First-principles data

At the GGA-PBEsol level, Ga4AlP3As2 (R3m) (+1.5% biaxial strain in the (10-10) plane) shows a lowest ω_opt(Γ) (< 0 if imaginary) of 46.12 1/cm.

At the r²SCAN level, OS3Si2 (#5) ((010) biaxial strain, ε = +3%) shows a lowest ω_opt(Γ) (< 0 if imaginary) of 101.4 1/cm.

At the PET-OMat-S (machine-learned potential) level, AuCuZr2 (#123) (remark: doubtful: it relaxed to a cell whose proportions differ from the given one's by over 8%) shows a lowest ω_opt(Γ) (< 0 if imaginary) of 76.83 1/cm.

At the GGA-PBEsol level, MgRuNi2C (P4/mmm) shows a lowest ω_opt(Γ) (< 0 if imaginary) of 141.9 1/cm.

At the GGA-PBEsol level, Au2Sn2Sr (#11) shows a lowest ω_opt(Γ) (< 0 if imaginary) of 31.63 1/cm.

At the GGA-PBEsol level, Ca2SnO4 (Pbam) (+3% biaxial strain in the (001) plane, other dimensions held) shows a lowest ω_opt(Γ) (< 0 if imaginary) of 97.91 1/cm.

According to HSE, AlO4W (#65) ((001) biaxial strain, ε = +1%) has a lowest ω_opt(Γ) (< 0 if imaginary) of 176.7 1/cm.

According to GGA-PBEsol, SnPtO4 (I41md) has a lowest ω_opt(Γ) (< 0 if imaginary) of -51.16 1/cm.